formula & symmetry & system & theory & magnetic ions' share of the states at the poorer edge of the gap by DMFT, taken as 0 if there is no gap or a wide band sets it [%] \\
\hline
Rh$_{4}$Ni$_{3}$ & No. 139 & double counting: fixed, kelvin: 600 & r2SCAN+DMFT at 600 K with a fixed double counting & 0.00 \\
Ti9O2N4 & P-3c1 & - & PBEsol+DMFT at 600 K & 0.00 \\
FeMnB$_{2}$ & No. 38 & - & r2SCAN+DMFT at 600 K with a fixed double counting & 0.00 \\
MnSi$_{2}$P$_{4}$ & No. 8 & double counting: fixed, bands: pbesol, kelvin: 600 & PBEsol+DMFT at 600 K with a fixed double counting & 0.00 \\
GaMn$_{4}$Ti$_{3}$H & No. 123 & double counting: fixed, bands: r2scan, kelvin: 600 & r2SCAN+DMFT at 600 K with a fixed double counting & 0.00 \\
Pd$_{3}$S & No. 63 & - & r2SCAN+DMFT at 600 K with a fixed double counting & 0.00 \\
Co$_{4}$Fe$_{5}$ & No. 139 & - & PBEsol+DMFT at 600 K with a fixed double counting & 0.00 \\
Fe$_{3}$MoSc$_{2}$ & No. 166 & double counting: fixed, bands: r2scan, kelvin: 600 & r2SCAN+DMFT at 600 K with a fixed double counting & 0.00 \\
Sn$_{4}$Pd$_{3}$Fe$_{2}$Ti$_{3}$Hf & No. 105 & double counting: fixed, bands: r2scan, kelvin: 600 & r2SCAN+DMFT at 600 K with a fixed double counting & 0.00 \\
Mn5GeB2 & I4/mcm & - & r2SCAN+DMFT at 600 K with a fixed double counting & 0.00 \\
TiTaMn4 & P63mc & double counting: fixed, bands: r2scan, kelvin: 600 & r2SCAN+DMFT at 600 K with a fixed double counting & 0.00 \\
L12 Pd$_{3}$Fe & - & double counting: fixed, kelvin: 600 & r2SCAN+DMFT at 600 K with a fixed double counting & 0.00 \\